Calculated properties

intermetallic Nb6PdAu [Pm-3] by PET-OMAD-S (machine-learned potential) -> mean linear thermal expansivity at 300 K 8.466 10⁻⁶/K, Grüneisen γ(300 K) 1.935, isobaric heat capacity Cp at T = 300 K 195.52 J/(mol K), standard entropy at 298.15 K 303.20 J/(mol K)
Sc2GeSe [R-3m] by a learned potential, harmonic, on a structure that the potential relaxed and DFT didn't -> upper edge divided by lower edge of the lowest-frequency gap in the phonon spectrum computed with a machine-learning force field (1 without a gap) 1, zero-point energy from a machine-learned potential 33.4 meV atom⁻¹, MLIP vibrational entropy S_vib at 298 K 123.6 J/(mol K)
intermetallic Ti5Rh6Al [Immm] by DFT (r2SCAN) -> energy above hull (E_hull) 14 meV atom⁻¹, cohesion energy 5.86 eV/atom, DOS at the Fermi level 0.67 per eV per atom, bare Sommerfeld coefficient 19.0 mJ/(mol K²), volumetric mass density 8.44 g/cc
intermetallic YFeCo [P-6m2] by DFT (r2SCAN) -> energy above hull (E_hull) 187 meV atom⁻¹, cohesion energy 4.46 eV/atom, DOS at the Fermi level 0.17 per eV per atom, bare Sommerfeld coefficient 1.23 mJ/(mol K²), volumetric mass density 6.35 g/cc
intermetallic ZrTa14Nb [Cmmm] by DFT (r2SCAN) -> energy above hull (E_hull) 48 meV atom⁻¹, cohesion energy 7.68 eV/atom, DOS at the Fermi level 1.35 per eV per atom, bare Sommerfeld coefficient 51.0 mJ/(mol K²), volumetric mass density 15.43 g/cc, formation energy per atom including spin-orbit coupling 0.038 eV/atom
Tl2GeS3 [P-1] by r2SCAN+rVV10 -> heat capacity at constant volume (50 K) 70.8 J/(mol K), heat capacity at constant volume (100 K) 102.0 J/(mol K), heat capacity at constant volume (200 K) 129.6 J/(mol K), heat capacity at constant volume (298 K) 139.2 J/(mol K), heat capacity at constant volume (600 K) 147.0 J/(mol K), heat capacity at constant volume (1000 K) 148.8 J/(mol K)
intermetallic SrRhGa2 [Cmcm] by DFT (r2SCAN) -> energy above hull (E_hull) 56 meV atom⁻¹, cohesion energy 3.88 eV/atom, DOS at the Fermi level 0.47 per eV per atom, bare Sommerfeld coefficient 4.48 mJ/(mol K²), volumetric mass density 6.45 g/cc
spinel MnGa2O4 by r2SCAN+U -> heat capacity at constant volume (50 K) 13.3 J/(mol K), heat capacity at constant volume (100 K) 47.6 J/(mol K), heat capacity at constant volume (200 K) 103.6 J/(mol K), heat capacity at constant volume (298 K) 133.7 J/(mol K), heat capacity at constant volume (600 K) 162.4 J/(mol K), heat capacity at constant volume (1000 K) 170.1 J/(mol K)
intermetallic Sr3Mg7Zn2 [R-3m] by DFT (r2SCAN) -> energy above hull (E_hull) 23 meV atom⁻¹, cohesion energy 1.80 eV/atom, DOS at the Fermi level 0.61 per eV per atom, bare Sommerfeld coefficient 17.2 mJ/(mol K²), volumetric mass density 2.82 g/cc
CdZn4Se4S [Imm2] by DFT (r2SCAN) -> heat capacity at constant volume (50 K) 83 J/(mol K), heat capacity at constant volume (100 K) 163 J/(mol K), heat capacity at constant volume (200 K) 220 J/(mol K), heat capacity at constant volume (298 K) 235 J/(mol K), heat capacity at constant volume (600 K) 246 J/(mol K), heat capacity at constant volume (1000 K) 248 J/(mol K)
intermetallic Ag8Zn2Ga [C2/m] by DFT (r2SCAN) -> energy above hull (E_hull) 22 meV atom⁻¹, cohesion energy 2.62 eV/atom, DOS at the Fermi level 0.26 per eV per atom, bare Sommerfeld coefficient 6.6 mJ/(mol K²), volumetric mass density 9.70 g/cc
non-crystalline N23Si77 (ρ = 2.402 g/cm³) by r2SCAN+rVV10 (remark: a learned potential made the glass) -> vibrational entropy at 300 K 2.01 k_B per atom, zero-point energy per atom 76.4 meV atom⁻¹
MnFe4Ru [F-43m] by DFT (r2SCAN) -> energy above hull (E_hull) 151 meV atom⁻¹, cohesion energy 4.59 eV/atom, DOS at the Fermi level 0.75 per eV per atom, bare Sommerfeld coefficient 10.62 mJ/(mol K²), volumetric mass density 8.26 g/cc
manganese iron nitride (MnFeN2) [R3m] by DFT (r2SCAN) -> energy above hull (E_hull) 73 meV atom⁻¹, cohesion energy 4.66 eV/atom, DOS at the Fermi level 0.38 per eV per atom, bare Sommerfeld coefficient 3.60 mJ/(mol K²), volumetric mass density 5.33 g/cc
barium iridium tin nitride (Ba2IrSnN) [P4/mmm] by r2SCAN+rVV10 -> energy above hull (E_hull) 145 meV atom⁻¹, cohesion energy 4.69 eV/atom, DOS at the Fermi level 0.66 per eV per atom, bare Sommerfeld coefficient 7.75 mJ/(mol K²), volumetric mass density 7.38 g/cc, formation energy per atom including spin-orbit coupling -0.629 eV/atom
lanthanum zirconium palladium germanide (LaZrPd2Ge2) [P-3m1] by PBEsol+DMFT -> γel 7.170 mJ/(mol K²)
barium calcium chromium oxide (Ba2CaCrO6) [Fm-3m] by DFT (r2SCAN) -> S_vib at 50 K 24 J/(mol K), S_vib at 100 K 77 J/(mol K), S_vib at 200 K 174 J/(mol K), S_vib at 298 K 250 J/(mol K), S_vib at 600 K 407 J/(mol K), S_vib at 1000 K 530 J/(mol K)
TaW5Ti2 [I4/mmm] by PBEsol+DMFT -> γel 21.632 mJ/(mol K²)
calcium indium aluminum sulfide (CaInAlS4) [Cmcm] by DFT (r2SCAN) -> heat capacity at constant volume (50 K) 41.3 J/(mol K), heat capacity at constant volume (100 K) 88.2 J/(mol K), heat capacity at constant volume (200 K) 137.2 J/(mol K), heat capacity at constant volume (298 K) 155.4 J/(mol K), heat capacity at constant volume (600 K) 169.4 J/(mol K), heat capacity at constant volume (1000 K) 172.9 J/(mol K)
non-crystalline Al2O3-SiO2-Bi2O3 (molar ratio 56.8:30.5:12.7) by r2SCAN+rVV10 (remark: a learned potential made the glass) -> vibrational entropy at 300 K 1.86 k_B per atom, zero-point energy per atom 87.8 meV atom⁻¹
type-II clathrate Si [Fd-3m] by DFT (r2SCAN) -> S_vib at 50 K 0.7 J/(mol K), S_vib at 100 K 3.9 J/(mol K), S_vib at 200 K 11.9 J/(mol K), S_vib at 298 K 19.1 J/(mol K), S_vib at 600 K 34.6 J/(mol K), S_vib at 1000 K 46.8 J/(mol K); vs lab value: Si (cubic, Fd-3m): standard entropy = 19 J/(mol K)
ilmenite-type MnSnO3 [R-3] by r2SCAN+U, quasi-harmonic to first order, at constant pressure, with the electrons' part, if any -> Cp(300 K) from r2SCAN+U 99.0 J/(mol K)
calcium vanadium oxide (CaV2O4) [Fddd] by r2SCAN+U -> S_vib at 50 K 4.9 J/(mol K), S_vib at 100 K 21.7 J/(mol K), S_vib at 200 K 70.7 J/(mol K), S_vib at 298 K 118.3 J/(mol K), S_vib at 600 K 223.3 J/(mol K), S_vib at 1000 K 308.0 J/(mol K)
titanium ruthenium oxide (TiRu7O16) [Immm] by DFT (r2SCAN) -> energy above hull (E_hull) 22 meV atom⁻¹, cohesion energy 5.36 eV/atom, DOS at the Fermi level 0.31 per eV per atom, bare Sommerfeld coefficient 17.5 mJ/(mol K²), volumetric mass density 6.65 g/cc